DFT results

| Crystal | Symmetry | System | Functional | Remark | Result | measured |
|---|---|---|---|---|---|---|
| EuHf2N3 | P-3m1 | - | r²SCAN | - | N(E_F) including spin-orbit coupling 0.28 per eV per atom | - |
| BaAu2Sn4 | P42/mnm | - | r²SCAN | - | plasma frequency ω_p 4.63 eV; root-mean-square Fermi velocity 6.90 ×10⁵ m/s; ρλ 17.3 ×10⁻¹⁶ Ω m²; ω_p,min 4.10 eV; largest intraband plasma frequency 4.87 eV; ρλ along the most favorable axis 15.5 ×10⁻¹⁶ Ω m² | - |
| Ce2AgO2S2 | P-3m1 | - | r²SCAN | - | plasma frequency ω_p 0.34 eV; root-mean-square Fermi velocity 0.38 ×10⁵ m/s; ρλ 174 ×10⁻¹⁶ Ω m²; ω_p,min 0.06 eV; largest intraband plasma frequency 0.41 eV; ρλ along the most favorable axis 118 ×10⁻¹⁶ Ω m² | - |
| C11H13N3O8 | P-1 | - | r²SCAN+rVV10 | - | effective mass of electrons 13.00 m0 | - |
| titanium pyroarsenate (TiAs2O7) | C2/c | - | r²SCAN | - | optical permittivity ε_opt 4.00; ionic contribution to the dielectric constant 13.1; n 2.00; optical birefringence 0.117; optical reflectivity at photon energies below E_g 0.111; α_el 15.1 Å³ per formula unit | - |
| CoNi2 | C2/c | - | r²SCAN | - | worst-axis resistivity scaling figure of merit ρ_0 × λ 7.98 ×10⁻¹⁶ Ω m²; spin polarization P of the electric current 61 % | - |
| GaGeO3 | P-31m | - | r²SCAN | - | Fröhlich α (electrons) 1.21; electron polaron stabilization energy 90 meV; conduction-band polaron mass 0.37 m0; hole polaron coupling constant (Froehlich alpha) 2.21; binding energy E_pol of a hole polaron 169 meV; hole-polaron mass m_pol 1.5 m0 | - |
| BiInSe3 | R3m | - | r²SCAN+rVV10 | without LO-TO splitting | highest-frequency Γ mode without LO–TO splitting 195 1/cm | - |
| Ca3(BO3)As | P63/mmc | - | r²SCAN | - | energy above the convex hull 0.0 meV atom⁻¹; cohesive energy per atom 5.61 eV/atom; volumetric mass density 3.12 g/cm³ | - |
| AuCrSnTe5 | Cmmm | - | r²SCAN+rVV10 | - | total magnetic moment per atom 0.00 μB/atom | - |
| Ca2SBr2 | R-3m | - | r²SCAN+rVV10 | - | magnitude of C_Q(S) 1.58 MHz; highest NQR transition frequency for S 0.790 MHz; bromine electric field gradient (V_zz) -0.199 ×10²¹ V/m²; asymmetry parameter of the electric field gradient at Br 0.00; magnitude of C_Q(Br) 1.48 MHz; highest NQR transition frequency for Br 0.742 MHz | - |
| fluorite-type cobalt disilicide | Fm-3m | (110) surface, no spin | r²SCAN | - | work function 5.01 eV | CoSi2 (Fm-3m): work function = 4.4 eV |
| Fr2RhF5 | P4/mmm | -3% biaxial strain in the (001) plane | r²SCAN | - | softest optical mode frequency at q = 0 (negative if unstable) 47.62 1/cm | - |
| CaZnGe | P63/mmc | - | SevenNet-l3i5 (machine-learned potential) | - | c44 20.70 GPa; ν_H 0.299; polycrystalline longitudinal sound velocity 4.353 km/s; transverse sound velocity v_t of the polycrystalline aggregate 2.333 km/s; θ_D^el 276.1 K | - |
| ScNbSn | P4/nmm | - | r²SCAN | - | calculated energy band gap 0.00 eV | - |
| RhPt2Cu5 | I4/mmm | - | r²SCAN | - | ε_1 at 633 nm -12; imaginary part of the dielectric function at 633 nm 17 | - |